Computed values

orthorhombic Ba₂SiO₄ by diffusion Monte Carlo on cohesion (with LDA's fixed nodes) → cohesive energy by diffusion Monte Carlo 6.05 eV per atom
Cs₂LiAlAs₂ (Ibam) by diffusion Monte Carlo on cohesion (with LDA's fixed nodes) → cohesive energy by diffusion Monte Carlo 2.85 eV per atom